Calculated properties

## Sr11In7 in Fm-3m
r2SCAN results
unit-cell volume (144 atoms): 5653 Å³

## Ba2MgSeO6 in Fm-3m, cubic
HSE06 results
unit-cell volume (40 atoms): 501.2 Å³

## zircon ScVO4
r2SCAN+rVV10 results
cell volume (24 atoms): 278.9 Å³

## W7Mo in P-4m2, tetragonal
PBEsol results
unit-cell volume: 127.4 Å³
number of formula units Z: 1
volume per atom: 15.93 Å³

## Ni3Pd2Cl10 in C2/m, monoclinic
r2SCAN+U results
unit cell volume (Z = 2): 660.0 Å³

## VMnFe4 in P-6m2, hexagonal
MACE-MPA-0 (machine-learned potential) results
unit cell volume (12 atoms): 143.6 Å³

## SnNbS2 in P63/mmc, hexagonal
r2SCAN+rVV10 results
unit-cell volume: 166.6 Å³
number of atoms in the cell: 8
volume per atom: 20.82 Å³

## Na2PrMn2As3 in I4/mmm
r2SCAN results
volume of the conventional unit cell (16 atoms): 362.1 Å³

## K2SiF2Br2Cl2 in Fmmm, orthorhombic
r2SCAN results
volume of the conventional unit cell: 883.1 Å³
number of atoms in the cell: 36

## Nb3SeI7 in P3m1, trigonal
r2SCAN+rVV10 results
unit cell volume: 342.9 Å³
number of formula units Z: 1

## Al6P2As3Sb in Pmm2
PET-OMAD-S+D3(BJ) (machine-learned potential) results
conventional cell volume (Z = 1): 267.3 Å³

## AlBN2 in P-6m2, hexagonal
LDA results
unit cell volume (Z = 1): 41.53 Å³
volume per atom: 10.38 Å³

## ScSbO4 in Cmmm, orthorhombic
r2SCAN results
unit-cell volume (12 atoms): 142.9 Å³

## BaLu2O4 in Fd-3m, cubic
r2SCAN+D3(BJ)-ATM results
conventional cell volume (56 atoms): 931.6 Å³

## CaZnIn in I4/mmm, tetragonal
LDA results
unit cell volume (12 atoms): 279.0 Å³

## Al2AsP in P-4m2, tetragonal
PBE results
unit cell volume: 89.56 Å³
number of formula units Z: 1
volume per atom: 22.39 Å³